Formula; Space group; Theory; Result
Ru3Pt; Imm2; GGA-PBEsol; volume of the conventional unit cell (Z = 2) 109.9 Å³
K3CdB5O10; P21/c; r²SCAN0; "cell volume V (76 atoms) 1012 Å³; volume per atom 13.32 Å³"
ZrGa2-type Al₂Ti; -; GGA-PBEsol; conventional cell volume (Z = 4) 186.8 Å³
OsY₃O₇; C222₁, orthorhombic; r²SCAN; volume of the unit cell (44 atoms) 571.1 Å³
Au2Na; Fd-3m; PET-OMAD-S (machine-learned potential); "unit cell volume 473.7 Å³; number of atoms in the cell 24; volume per atom 19.74 Å³"
CoLa₂Ba; R3m, rhombohedral; r²SCAN; "unit cell volume (hexagonal axes, Z = 3) 447.4 Å³; volume per atom 37.29 Å³"
SnLa₄Se₃; I4/mmm, tetragonal; r²SCAN+D3(BJ); "unit cell volume 479.9 Å³; number of atoms in the cell 16; volume per atom 29.99 Å³"
SrAs₂O₆; P3̄1m, trigonal; GGA-PBE; "volume of the conventional unit cell 117.8 Å³; number of formula units Z 1"
ferroelectric lithium tantalate; R3c, rhombohedral; GGA-PBE; conventional cell volume (hexagonal axes, Z = 6) 324.7 Å³
Ca₇AuO₁₆; P1, triclinic; GGA-PBEsol; "cell volume 298.3 Å³; number of atoms in the cell 24"
AlZn₂CsTe₄; C222₁, orthorhombic; HSEsol; conventional cell volume (Z = 4) 1021 Å³
CuPtCo; P3m1, trigonal; EAM (force field); conventional cell volume (Z = 1) 37.28 Å³
Ba4SnSi3Ge4; P1; GGA-PBEsol; "volume of the unit cell 327.0 Å³; number of formula units Z 1; volume per atom 27.25 Å³"
WOs3; P63/mmc; r²SCAN; "cell volume V 115.5 Å³; number of atoms in the cell 8"
GaCuSeS; Cc, monoclinic; HSE06; "volume of the conventional unit cell (16 atoms) 327.9 Å³; volume per atom 20.49 Å³"
InCa₃N₃; P6₃/m, hexagonal; r²SCAN+SOC; unit cell volume (14 atoms) 240.5 Å³
Al2Ru; P-3m1; GGA-PBE; "cell volume V 45.36 Å³; number of formula units Z 1"
Mo₃RbO₉; C2, monoclinic; HSE06; conventional cell volume (52 atoms) 1026 Å³
Mg₂SrAs₂O₈; R3̄, rhombohedral; GGA-PBEsol; "volume of the conventional unit cell (hexagonal axes) 471.0 Å³; number of atoms in the cell 39"
C₉H₅N; P1̄, triclinic; rVV10; "unit cell volume (Z = 2) 325.3 Å³; volume per atom 10.84 Å³"
Pb₃Fe₂Mn; Cmmm, orthorhombic; HSE03; "unit cell volume 269.1 Å³; number of atoms in the cell 12"
zirconium dioxide (ZrO₂); Pnma, orthorhombic; MACE-MPA-0 (machine-learned potential); "unit cell volume 183.7 Å³; number of formula units Z 4"
YTaN2; P63/mmc; r²SCAN; volume of the unit cell (Z = 2) 96.68 Å³
CrK₂Cl₂Br₂; I4/mmm, tetragonal; SCAN; "volume of the conventional unit cell 397.1 Å³; number of formula units Z 2"